DFT (PBEsol) gives cubic Ag3VTe4 (silver vanadium telluride) in P-43m a lowest optical phonon at the zone centre (negative if imaginary) of 35.24 cm⁻¹, a mean linear thermal expansion coefficient at 300 K of 9.226 10⁻⁶/K, a mean Grüneisen parameter at 300 K of 0.463, a heat capacity at constant pressure at 300 K of 192.72 J/(mol K), an entropy at 298.15 K of 349.28 J/(mol K) and a birefringence (extraordinary less ordinary index) of 0.000.
r2SCAN+rVV10 predicts that tetragonal CdGa2SnAs4 (cadmium gallium tin arsenide) in I-42m has an isochoric heat capacity (50 K) of 65.6 J/(mol K), an isochoric heat capacity (100 K) of 128.0 J/(mol K), an isochoric heat capacity (200 K) of 175.2 J/(mol K), an isochoric heat capacity (298 K) of 188.0 J/(mol K), an isochoric heat capacity (600 K) of 196.8 J/(mol K) and an isochoric heat capacity (1000 K) of 198.4 J/(mol K).
PBEsol+DMFT gives tetragonal Ru2N (ruthenium nitride) in I41/amd an electronic heat capacity coefficient γ of 13.308 mJ/(mol K²).
DFT (r2SCAN) predicts that orthorhombic Ni3IrGe2 (nickel iridium germanide) in Pmc21 has an energy above hull of 32 meV/atom, a cohesive energy of 5.05 eV/atom, a states at Fermi level of 0.30 per eV per atom, an unenhanced Sommerfeld coefficient of 4.20 mJ/(mol K²), a density of 11.48 g/cm³ and a formation energy with spin-orbit coupling of -0.235 eV/atom.